Within r2SCAN+U, O6Ta2Ti [C2/m] is found to have a distance to the next valence band of its spin of 0.73 eV.
layered LiRhO2 [R-3m] (at 300 K) was studied in DFT-r2SCAN, where its cubic forces at classical thermal displacements percent of harmonic equals 17, its four phonon percent of heat carrying phonons scattering equals 33 and its tunnelling percent of conductivity equals 5.
Within DFT-r2SCAN, Rh7Sc4Si6 [Im-3m] is found to have a states at the Fermi level of 0.47 per eV per atom.
Within DFT-r2SCAN, the (001) surface of RbVO2(SeO4)·3H2O [P21] (ending in O over H) is found to have a filled surface states above valence top of 0.20 eV and a tensile surface stress averaged over directions of 0.4 N/m.
GaH4K [P42/nmc] was studied in r2SCAN shifted to the HSE06 gap, where its refractive index at long wavelengths equals 1.63, its electronic permittivity equals 2.64, its refractive index at 589 nm equals 1.66, its birefringence at long wavelengths equals 0.005, its birefringence at 589 nm equals 0.006 and its Abbe number equals 31.
Within DFT-r2SCAN, the 193Ir Mössbauer parameters of GeInIr [Pnma] is found to have an isomer shift against Ir metal (Ir) of 0.06 mm/s.
Bi2GaIn6 [C2/m] was studied in r2SCAN+rVV10, where its unscreened plasma energy of free electrons equals 6.09 eV, its least unscreened plasma energy over polarisations equals 5.21 eV, its lowest plasmon equals 11.61 eV, its plasmonic quality −ε1/ε2 at 633 nm equals 1.3, its sunlight absorbed by an opaque piece equals 17 % and its daylight through a 10 nm film equals 13 %.
Within r2SCAN+DMFT at 600 K with a fixed double counting, paramagnetic, Fe5B2 [Cmmm] (double counting: fixed, kelvin: 600) is found to have a paramagnet's gap by DMFT of 0.0 eV.
Within DFT-r2SCAN, P3Zn [Pmmn] (at a temperature of 300 K) (remark: metallic, and in good metals electrons carry most of the heat; the lattice part leaves out scattering by electrons, so may be too high) is found to have a lattice thermal conductivity within one 100 nm grain (a) of 7.8 W/(m K), a lattice thermal conductivity within one 100 nm grain (b) of 6.8 W/(m K) and a lattice thermal conductivity within one 100 nm grain (c) of 5.5 W/(m K).
Ge2Ni2PtRh [P4mm] was studied in DFT-r2SCAN, where its plasma frequency equals 3.69 eV, its rms Fermi velocity equals 4.20 ×10⁵ m/s, its resistivity times mean free path equals 16.1 ×10⁻¹⁶ Ω m², its lowest plasma frequency equals 3.56 eV, its highest plasma frequency equals 3.76 eV and its resistivity times mean free path along best axis equals 15.9 ×10⁻¹⁶ Ω m².
Within DFT-HSE06, AuF12Sb2Xe2 [P-1] is found to have a sizes of the largest moments within atomic spheres (Au) of 0.52 μB.
Within DFT-r2SCAN, In6Rh5 [Immm] is found to have a nearest neighbours (Rh–In) of 2.74 Å.